AmLaO₆Ra₂ in I4/m, No. 87 by r2SCAN meta-GGA => hull distance 0.0 meV per atom, energy of cohesion 5.69 eV atom⁻¹, D_calc 8.63 g/cm^3, E_form (SOC) -3.130 eV atom⁻¹
Sc3CrB7 in Cmcm by r2SCAN meta-GGA => logarithmic derivative of the magnetic moment with respect to volume 1.90, K 191 GPa
As₂CaMnO₇ in P2₁/c, No. 14 by r2SCAN+U => calculated Eg (direct) 2.55 eV
Sb2GaN2As in P3m1 by MS-B86bl (remark: doubtful: the gap is so narrow that the bands may be inverted) => CBM effective mass 0.14 m₀
rutile tin dioxide, Y on the Sn site by r2SCAN with HSE06 band edges (remark: further charges may be stable) => spectral width of the emission at T = 300 K (e⁻ capture, initial q = 0) 0.63 eV
LiMoO₇P₂ in P2₁, No. 4 by r2SCAN+U => modulus of the molybdenum nuclear quadrupole coupling e²Qq/h 0.968 MHz, highest Mo NQR frequency 0.265 MHz
HgSe₂Te₂Zn₃ in P3m1, No. 156, Sb on the Se site (next to 4 Zn), 1 in 8 by DFT-LDA (remark: doubtful: it includes the strain energy of another functional's geometry) => energy of substitution 1.9 eV
Ca5Ge3 in I4/mcm by r2SCAN meta-GGA => CIE L* 76, colour parameter a* -8, colour coordinate b* -3, C*ab 9